Calculated properties

PET-OMAD-S (machine-learned potential) run on AgCd2TlSe4 [I-42m, tetragonal] finished: average volume per atom = 28 Å³/atom
r²SCAN+rVV10 run on TiSe3 [P21/m] finished: average volume per atom = 22 Å³/atom
r²SCAN run on Cu5In [P-6m2, hexagonal] finished: average volume per atom = 14 Å³/atom
GGA-PBEsol run on Ni4InSb [F-43m, cubic] finished: average volume per atom = 14 Å³/atom
r²SCAN run on Li6Ir2O7 [C2/m, monoclinic] finished: average volume per atom = 11 Å³/atom
GGA-PBEsol run on CdIn2GeN4 [I-42m, tetragonal] finished: average volume per atom = 14 Å³/atom
DFT-LDA run on LaAgAs [P-6m2] finished: average volume per atom = 23 Å³/atom
r²SCAN run on Pb4CdSTe4 [R3m] finished: average volume per atom = 32 Å³/atom